When In2 O5 Sn1 (Pnma, No. 62) is calculated with r²SCAN, the elastic stiffness C44 is 55.7 GPa, the elastic stiffness C55 is 53.2 GPa and the elastic stiffness C66 is 95.3 GPa.
We ran r²SCAN on Bi2 Ca2 Pd3 (C2/m, No. 12) and found that its elastic stiffness C44 is 24.4 GPa, its elastic stiffness C55 is 16.6 GPa, its elastic stiffness C66 is 15.9 GPa, its elastic stiffness C15 is 4.1 GPa, its elastic stiffness C25 is -4.6 GPa and its elastic stiffness C35 is 8.6 GPa.
We ran r2SCAN+U and HSE06 on Na2CoGeO4 (Pc) and found that its elastic stiffness C44 is 38.7 GPa, its elastic stiffness C55 is 39.3 GPa, its elastic stiffness C66 is 19.9 GPa, its elastic stiffness C15 is 1.3 GPa, its elastic stiffness C25 is 1.6 GPa and its elastic stiffness C35 is -1.0 GPa.
When Au1 Mg4 Sr1 (Pmma, No. 51) is calculated with r²SCAN, the elastic stiffness C44 is 31.4 GPa, the elastic stiffness C55 is 20.2 GPa and the elastic stiffness C66 is 39.6 GPa.
We ran r2SCAN+rVV10 on F2 H1 N1 O4 S2 (P2₁, No. 4) and found that its elastic stiffness C11 is 42.6 GPa, its elastic stiffness C12 is 10.5 GPa, its elastic stiffness C13 is 10.6 GPa, its elastic stiffness C22 is 18.4 GPa, its elastic stiffness C23 is 10.8 GPa and its elastic stiffness C33 is 18.3 GPa.
We ran r²SCAN on Ca3 Cu2 Si4 Zn2 (Immm, No. 71) and found that its elastic stiffness C11 is 104 GPa, its elastic stiffness C12 is 29.1 GPa, its elastic stiffness C13 is 55.1 GPa, its elastic stiffness C22 is 171 GPa, its elastic stiffness C23 is 46.3 GPa and its elastic stiffness C33 is 146 GPa.
We ran r²SCAN on H1 Na2 O5 P1 Zn1 (P2₁/c, No. 14) and found that its elastic stiffness C46 is -0.3 GPa.
When C1 Ge1 Sc2 Y1 (P4/mmm, No. 123) is calculated with r²SCAN, the elastic stiffness C11 is 239 GPa, the elastic stiffness C12 is 44.3 GPa, the elastic stiffness C13 is 32.7 GPa, the elastic stiffness C33 is 218 GPa, the elastic stiffness C44 is 62.9 GPa and the elastic stiffness C66 is 84.3 GPa.
When Cu1 Ga1 La1 Ni1 Sn1 (P4/nmm, No. 129) is calculated with r²SCAN, the elastic stiffness C11 is 165 GPa, the elastic stiffness C12 is 39.0 GPa, the elastic stiffness C13 is 86.4 GPa, the elastic stiffness C33 is 122 GPa, the elastic stiffness C44 is 29.5 GPa and the elastic stiffness C66 is 26.8 GPa.
We ran r²SCAN on La4 Pd4 Sr1 (I4/m, No. 87) and found that its elastic stiffness C16 is 5.5 GPa.
We ran r²SCAN on CuPdSbS3 (P212121) and found that its elastic stiffness C11 is 58.1 GPa, its elastic stiffness C12 is 42.4 GPa, its elastic stiffness C13 is 41.4 GPa, its elastic stiffness C22 is 99.5 GPa, its elastic stiffness C23 is 45.2 GPa and its elastic stiffness C33 is 97.4 GPa.
When Cs1 N3 O4 S2 (P2₁/c, No. 14) is calculated with r²SCAN, the elastic stiffness C46 is 0.7 GPa.
When Mg1 O6 Si2 Zn1 (C2/c, No. 15) is calculated with r²SCAN, the elastic stiffness C11 is 168 GPa, the elastic stiffness C12 is 58.8 GPa, the elastic stiffness C13 is 52.1 GPa, the elastic stiffness C22 is 150 GPa, the elastic stiffness C23 is 76.2 GPa and the elastic stiffness C33 is 300 GPa.
We ran r2SCAN+rVV10 on Mn1 Nb1 S4 (C2/m, No. 12) and found that its elastic stiffness C46 is -13.4 GPa.
When V4CrRh (Cmmm) is calculated with r²SCAN, the elastic stiffness C11 is 285 GPa, the elastic stiffness C12 is 75.4 GPa, the elastic stiffness C13 is 144 GPa, the elastic stiffness C22 is 312 GPa, the elastic stiffness C23 is 83.3 GPa and the elastic stiffness C33 is 291 GPa.
When K1 O12 P3 U2 (R-3c, No. 167) is calculated with r2SCAN+U, the elastic stiffness C11 is 118 GPa, the elastic stiffness C12 is 66.0 GPa, the elastic stiffness C13 is 59.1 GPa, the elastic stiffness C33 is 100 GPa, the elastic stiffness C44 is 34.5 GPa and the elastic stiffness C14 is -5.7 GPa.